First-principles data

Within r2SCAN+rVV10, BaV<sub>2</sub>F<sub>12</sub> [C2] is found to have a vibrational free energy at 50 K of 57 meV/atom, a vibrational free energy at 100 K of 54 meV/atom, a vibrational free energy at 200 K of 40 meV/atom, a vibrational free energy at 298 K of 18 meV/atom, a vibrational free energy at 600 K of -88 meV/atom and a vibrational free energy at 1000 K of -285 meV/atom.